* orthorhombic PdFe$_{2}$Pt$_{4}$Ni$_{5}$ in No. 25: DFT (LDA) unit-cell volume 147.1 Å³, number of formula units Z 1
* trigonal MgCd$_{2}$S$_{2}$Te in No. 156: DFT (LDA) unit-cell volume 155.9 Å³, number of atoms in the cell 6